Simulation summary

We ran r2SCAN+rVV10 on Pt3 Se2 (P2_1/m) and found that its unit cell volume is 1506 Å³ and its number of formula units Z is 16. When Al1 Sb1 (F-43m) is calculated with DFT-PBEsol, the unit cell volume is 233.3 Å³ and the number of atoms in the cell is 8. We ran r2SCAN+D3(BJ) on Al2TeS4 (C2/m) and found that its unit cell volume (Z = 2) is 324.8 Å³. We ran DFT-PBEsol on C1 Cu1 N2 (R-3m) and found that its unit cell volume (hexagonal axes) is 118.2 Å³ and its number of atoms in the cell is 12. When Cl1 Ge1 I1 (Pnma) is calculated with r2SCAN+rVV10, the unit cell volume (12 atoms) is 362.5 Å³. When Ba1 Co1 N1 Pd1 Sr1 (Imma) is calculated with DFT-HSE06, the unit cell volume is 430.9 Å³ and the number of formula units Z is 4. We ran r2SCAN+rVV10 on As2 Cs1 P1 Th2 (P6_3mc) and found that its unit cell volume is 383.6 Å³ and its number of atoms in the cell is 12. When ordered Zr0.5Ti0.5S3 (Pm) is calculated with HSE06+D3(BJ), the unit cell volume (8 atoms) is 148.7 Å³. When C4 W9 (R32) is calculated with DFT-r2SCAN, the unit cell volume (hexagonal axes, Z = 6) is 994.5 Å³ and the volume per atom is 12.75 Å³. When Ti2Mo3 (C2/m) is calculated with DFT-PBEsol, the unit cell volume is 154.2 Å³ and the number of formula units Z is 2. We ran r2SCAN+SOC on As1 Sb2 Se1 Y4 (P2/m) and found that its unit cell volume (Z = 1) is 216.2 Å³ and its volume per atom is 27.02 Å³. We ran DFT-PBE on F6 Li1 Ru1 (R-3) and found that its unit cell volume (hexagonal axes) is 331.7 Å³ and its number of atoms in the cell is 24.